DFT results

C₄H₁₀N₂ (P2₁/c)
functional: r2SCAN+rVV10
valence-band separation E_v1 − E_v2: 0.00 eV

Ti (0001)/cubic CuI (111)B stack, coincidence cell 3
functional: r2SCAN+rVV10 with HSE06 band edges
remark: this method failed a lab check: a barrier's change between two metals on one substrate
electron injection barrier: 1.80 eV
hole injection barrier: 0.753 eV

Na₂Zn(SO₄)₂·4H₂O (P2₁/c)
functional: r2SCAN
lattice vibrational free energy at 50 K: 157 meV/atom
lattice vibrational free energy at 100 K: 156 meV/atom
lattice vibrational free energy at 200 K: 148 meV/atom
lattice vibrational free energy at 298 K: 135 meV/atom
lattice vibrational free energy at 600 K: 68 meV/atom
lattice vibrational free energy at 1000 K: -66 meV/atom

C5H16CrN2O4 (P-1)
functional: r2SCAN with spin–orbit coupling
magnitude of the valence-band spin splitting: 0.00 meV
valence-band spin-splitting coefficient α: 0.00 eV Å
conduction-band spin splitting: 0.00 meV
conduction-band spin-splitting coefficient α: 0.00 eV Å